When a (100)-oriented LaNi₂Al₃ surface (No. 63) (outermost layer LaAl, subsurface NiAl and, on the other side, outermost layer NiAl, subsurface NiAl) is calculated with r2SCAN, the average surface energy is 1.53 J m⁻² and the mean tensile surface stress averaged over in-plane directions is 0.8 N/m.

We ran r2SCAN on AgTlS (No. 62) and found that its a is 9.238 angstrom, its lattice parameter b is 4.401 angstrom and its c-axis length is 7.178 angstrom.